According to r²SCAN, a (110)-oriented Au3Pd2Y3 surface [P4/mmm] has a work function of 3.50 eV.

At the r2SCAN+rVV10 level, Ca2BaAs2 [P-3m1] shows an in-plane (ab) electron effective mass of 0.53 mₑ and an effective electron mass in the c direction of 0.85 mₑ.

At the r2SCAN+rVV10 level, AlAuSe2 [Ibam] shows an average self-force constant of Au of 101 N/m, an average self-force constant of Al of 168 N/m and an average self-force constant of Se of 151 N/m.

According to r2SCAN+rVV10, C11H7O3Re [P-1] has an electric field gradient (EFG) V_zz at rhenium nuclei of 12.2 ×10²¹ V/m², a η_Q(Re) of 0.27, an abs(C_Q) for Re of 574 MHz and a max. NQR freq. (Re) of 170 MHz.

At the r²SCAN level, CdAg2GeS4 [I-42m] (remark: signs depend on the cell's orientation) shows a piezo coefficient d14 of -15.9 pC/N and a piezo coefficient d36 of -9.7 pC/N.

At the RPBE level, a (20-1)-oriented molybdenum diarsenide surface [C2/m] shows a DFT-RPBE adsorption energy E_ads of H of 0.13 eV, an energy of adsorption of OH (GGA-RPBE) of 0.60 eV and a ΔE_H* − ΔE_OH* from RPBE of -0.47 eV.

At the HSEsol level, the (001) surface of InAlSe2 [C2/c] (7.4 Å film) shows a computed E_g of 1.99 eV.

At the GGA-PBEsol level, CsZnIrCl6 [P312] shows a bulk elastic modulus of 21 GPa.